Computed values

## Mg3Rh2PdIn3 (space group P-62m)
mBEEF results
unit cell volume: 156.7 Å³
number of atoms in the cell: 9

## gallium monoarsenide (space group P4/mmm)
GGA-PBE results
volume of the conventional unit cell: 40.60 Å³
number of formula units Z: 1

## BaCa3S4 (space group Cmmm)
SevenNet-l3i5+D3(BJ) (machine-learned potential) results
unit cell volume: 399.7 Å³
number of formula units Z: 2

## GaAlTe3 (space group Cmc21)
HSE06+D3(BJ) results
volume of the conventional unit cell: 548.4 Å³
number of atoms in the cell: 20

## Ba3SiSe2S2O (space group Cm)
MACE-MPA-0 (machine-learned potential) results
volume of the unit cell: 534.9 Å³
number of formula units Z: 2

## CaPb2Ti3O9 (space group P4mm)
GGA-PBEsol results
cell volume: 183.0 Å³
number of atoms in the cell: 15

## dibismuth tritelluride (space group Pnma)
HSE06+D3(BJ) results
volume of the conventional unit cell (Z = 4): 636.6 Å³

## FeZn13 (space group C2/m)
HSE results
cell volume (28 atoms): 405.7 Å³